Computed values

Q: What does r²SCAN give for FePd2Au(0 0 1) surface [P4/mmm, No. 123]?
A: The adsorption energy of H by r2SCAN is -0.22 eV, the adsorption energy of CO by r2SCAN is -1.302 eV and the adsorption energy of H less that of CO by r2SCAN is 1.09 eV.

Task: estimate the r²SCAN result for post-perovskite CaIrO3(0 0 1) surface (slab: large).
Answer: adsorption energy of H by r2SCAN -1.24 eV, adsorption energy of CH3 by r2SCAN -0.10 eV and adsorption energy of H less that of CH3 by r2SCAN -1.14 eV

Task: estimate the r²SCAN result for CuAsTe(11-20) surface [P-3m1, No. 164] (slab: large).
Answer: adsorption energy of H by r2SCAN -0.18 eV

Task: estimate the r²SCAN result for CsPd5As3(0 0 1) surface [Cmcm, No. 63] (slab: large).
Answer: adsorption energy of H by r2SCAN -0.23 eV, adsorption energy of O by r2SCAN 0.64 eV and adsorption energy of H less that of O by r2SCAN -0.87 eV

Task: estimate the r²SCAN result for Ca3Cu8Sn4 [P6_3mc, No. 186].
Answer: adsorption energy of H by r2SCAN -0.649 eV

Q: What does r²SCAN give for the (100) surface of Mg9Ni4Cu5Sb9 [I-4m2]?
A: The adsorption energy of H by r2SCAN is -0.58 eV.

Task: estimate the r²SCAN result for Mn4Fe8Ge3Si(0 1 0) surface [C2/m, No. 12].
Answer: adsorption energy of H by r2SCAN -0.91 eV, adsorption energy of S by r2SCAN -2.96 eV and adsorption energy of H less that of S by r2SCAN 2.05 eV

Task: estimate the r²SCAN result for the (001) surface of Nb2Ni5Cu [Pmm2].
Answer: adsorption energy of H by r2SCAN -0.71 eV, adsorption energy of N by r2SCAN -1.03 eV and adsorption energy of H less that of N by r2SCAN 0.32 eV